Simulation summary

When FeC3O3S (P-1, No. 2) is calculated with HSE06, the computed lowest direct bandgap is 3.67 eV.
We ran HSE06 on marcasite iron ditelluride (Pnnm, No. 58) and found that its computed lowest direct bandgap is 1.47 eV.
We ran r2SCAN0 on tetragonal europium orthovanadate (I4_1/amd, No. 141) (structure relaxed at the r²SCAN level) and found that its computed lowest direct bandgap is 4.86 eV.
We ran HSE06 on FrAlH4 (I4_1/amd, No. 141) and found that its computed lowest direct bandgap is 5.66 eV, its computed band gap including spin-orbit coupling is 5.51 eV and its computed lowest direct bandgap including spin-orbit interaction is 5.64 eV.
When BaCuF5 (Imma, No. 74) is calculated with HSE06, the computed lowest direct bandgap is 3.52 eV.
We ran HSE06 on tetragonal LiMnO2 (I41/amd) and found that its computed lowest direct bandgap is 3.42 eV.
We ran HSE06 on FeVO4·H2O (P-1, No. 2) and found that its computed lowest direct bandgap is 3.76 eV.
When MoSBr (F-43m) is calculated with HSE06, the computed lowest direct bandgap is 1.81 eV and the computed band gap including spin-orbit coupling is 1.74 eV.
We ran HSE06 on Sn2MoO6 (P4_2/mnm, No. 136) and found that its computed lowest direct bandgap is 1.91 eV.
We ran HSE06 on lead hydroxide (Cm, No. 8) and found that its computed lowest direct bandgap is 3.73 eV, its computed band gap including spin-orbit coupling is 3.11 eV and its computed lowest direct bandgap including spin-orbit interaction is 3.48 eV.
When Na2NpO4 (Pbam) is calculated with HSE06, the computed lowest direct bandgap is 3.43 eV.
When Y3ScO6 (R-3, No. 148) is calculated with r2SCAN0, the computed lowest direct bandgap is 7.32 eV, the crystal density is 4.86 g cm⁻³ and the formation energy ΔEcp relative to the most competing phases is -5 meV per atom.
When K5AuO2Se (P4/mmm, No. 123) is calculated with HSE06, the computed lowest direct bandgap is 2.71 eV, the computed band gap including spin-orbit coupling is 2.45 eV and the computed lowest direct bandgap including spin-orbit interaction is 2.65 eV.
We ran HSE06 on ordered Na0.25Li0.75NiF3 (Im-3, No. 204) and found that its computed lowest direct bandgap is 6.36 eV.
When Fr2GdAgCl6 (Fm-3m, No. 225) is calculated with HSE06, the computed lowest direct bandgap is 5.43 eV and the computed band gap including spin-orbit coupling is 4.96 eV.
When AgCuCd2F8 (P-1, No. 2) is calculated with r2SCAN+U, the computed lowest direct bandgap is 1.58 eV.